Q: What does DFT-r2SCAN give for tetragonal Ir₄Mg₃Ti in P4/mmm, no. 123?
A: The formation energy per atom is -0.62 eV atom⁻¹.

Q: What does BEEF-vdW give for tetragonal C₄Hf₃Ti in I4/mmm, no. 139?
A: The formation energy per atom is -0.94 eV atom⁻¹.

Task: estimate the DFT-r2SCAN result for rhombohedral CuNb₂Ti in R3̄m, no. 166.
Answer: formation energy per atom 0.04 eV atom⁻¹

Q: What does PET-OMat-S (machine-learned potential) give for orthorhombic MnPd₁₁ in Immm, no. 71 (remark: not the ground state)?
A: The formation energy per atom is -0.09 eV atom⁻¹.